Within r²SCAN+rVV10, Tl2AgPdCl6 (I4/m) is found to have a centre of gravity of the occupied Pd 4d states with respect to the Fermi energy of -3.30 eV, a per-atom electron population of the occupied Cl(3p) states of 5.4 and a centre of gravity of the occupied Cl 3p states with respect to the Fermi energy of -3.19 eV.
CoSnSe3 (P21/m) was studied in r²SCAN+rVV10, where its centre of gravity of the occupied Se 4p states with respect to the Fermi energy equals -3.40 eV.
ScHfZr2As4 (P2/m) was studied in r2SCAN, where its centre of gravity of the occupied As 4s states with respect to the Fermi energy equals -11.94 eV, its per-atom electron population of the occupied As(4p) states equals 3.9 and its centre of gravity of the occupied As 4p states with respect to the Fermi energy equals -3.97 eV.
Within r²SCAN+rVV10, SrIn2Bi2 (Cmcm) is found to have a centre of gravity of the occupied Bi 6p states with respect to the Fermi energy of -2.07 eV.